Computed values

With rVV10, we obtain for AlTi3HfN3 (P-6m2) a conventional cell volume (Z = 2) of 195.6 Å³.
With DFT-PBEsol, we obtain for Tl3Na2Br5 (C2/m) a cell volume (20 atoms) of 629.7 Å³.
Calculations on HgBaF4 (R-3m) with DFT-PBEsol yield a cell volume (hexagonal axes, 18 atoms) of 303.7 Å³.
Calculations on TaMo2 (Fd-3m) with HISS yield a unit cell volume (Z = 8) of 400.1 Å³ and a volume per atom of 16.67 Å³.
With Stillinger-Weber (force field), we obtain for CdZnSeTe (P3m1) a cell volume V of 223.0 Å³, a number of formula units Z of 2 and a volume per atom of 27.87 Å³.
With DFT-r2SCAN, we obtain for rhombohedral La2NiMnO6 (R-3) a unit cell volume (hexagonal axes) of 346.2 Å³ and a number of atoms in the cell of 30.
Calculations on Ho3Hg (Pm) with DFT-r2SCAN yield a unit cell volume (12 atoms) of 334.0 Å³.
With vdW-DF3-opt1, we obtain for RhCoSi4 (I422) a cell volume (Z = 2) of 157.9 Å³.
Calculations on TaNi6In (P4/mmm) with DFT-PBEsol yield a conventional cell volume of 97.18 Å³, a number of formula units Z of 1 and a volume per atom of 12.15 Å³.
With DFT-r2SCAN, we obtain for Ba2UNiO6 (Fm-3m) a cell volume (Z = 4) of 578.3 Å³.
With DFT-r2SCAN, we obtain for PtCa2O4 (Pbam) a volume of the conventional unit cell of 175.6 Å³, a number of formula units Z of 2 and a volume per atom of 12.54 Å³.
With DFT-r2SCAN, we obtain for Th3B2C3 (P2/m) a cell volume V (Z = 1) of 129.5 Å³.
With PET-OMAD-S (machine-learned potential), we obtain for B1 BaTe a unit-cell volume of 334.9 Å³, a number of atoms in the cell of 8 and a volume per atom of 41.87 Å³.
Calculations on Sn3Ni12Te (P4/mmm) with DFT-r2SCAN yield a volume of the unit cell (16 atoms) of 201.4 Å³ and a volume per atom of 12.59 Å³.
Calculations on AlInLi2S4 (I-4) with DFT (LDA) yield a unit cell volume (16 atoms) of 324.5 Å³ and a volume per atom of 20.28 Å³.
Calculations on In4Pd10Mn5Sb (R-3m) with DFT-r2SCAN yield a cell volume V (hexagonal axes) of 976.8 Å³, a number of atoms in the cell of 60 and a volume per atom of 16.28 Å³.
Calculations on HgAs2O6 (P-31m) with PBE+D4 yield a cell volume V (Z = 1) of 106.9 Å³.
With DFT-PBE, we obtain for WSi2 (P6/mmm) a unit cell volume of 42.41 Å³, a number of atoms in the cell of 3 and a volume per atom of 14.14 Å³.
With DFT-PBEsol, we obtain for CrMn3Te4 (P-3m1) (remark: not the ground state) a volume of the unit cell of 166.1 Å³ and a number of atoms in the cell of 8.
Calculations on La10OSe14 (I41/acd) with r2SCAN0 yield a unit cell volume (200 atoms) of 5388 Å³.
With DFT-r2SCAN, we obtain for CoFe3 (P4/mmm) a cell volume V (4 atoms) of 46.00 Å³.
Calculations on Sr2SeTe (R3m) with PET-MAD-S 1.6+D3(BJ) (machine-learned potential) yield a cell volume (hexagonal axes) of 543.7 Å³, a number of formula units Z of 3 and a volume per atom of 45.31 Å³.
With SevenNet-l3i5+D3(BJ) (machine-learned potential), we obtain for RbKH2I4 (I422) a unit cell volume (48 atoms) of 1662 Å³.
With r2SCAN+rVV10, we obtain for MgIn10SnTe12Se6 (P1) a volume of the conventional unit cell of 1014 Å³, a number of atoms in the cell of 30 and a volume per atom of 33.79 Å³.
With r2SCAN+rVV10, we obtain for Cu3AgPO2 (P1) a unit cell volume of 813.3 Å³ and a number of atoms in the cell of 63.
With r2SCANh, we obtain for BaCa11Si4Se10 (P21/m) a unit cell volume of 1374 Å³, a number of formula units Z of 2 and a volume per atom of 26.43 Å³.
Calculations on Ti2ZrMg3N6 (C2/m) with DFT-r2SCAN yield a cell volume of 248.5 Å³, a number of atoms in the cell of 24 and a volume per atom of 10.36 Å³.
Calculations on Y2Te (Pnma) with r2SCAN+rVV10 yield a conventional cell volume (Z = 4) of 344.5 Å³ and a volume per atom of 28.71 Å³.
With DFT (LDA), we obtain for TiSiO4 (Cmmm) a volume of the unit cell (Z = 2) of 106.6 Å³ and a volume per atom of 8.880 Å³.
Calculations on Ni9YSr2 (R-3m) with DFT-r2SCAN yield a cell volume (hexagonal axes) of 536.4 Å³ and a number of formula units Z of 3.
With DFT-r2SCAN, we obtain for Ag4Ca2Sr (Immm) a unit-cell volume (Z = 2) of 375.3 Å³.
With AM05, we obtain for LaCO (C2/m) a cell volume V of 203.5 Å³ and a number of atoms in the cell of 12.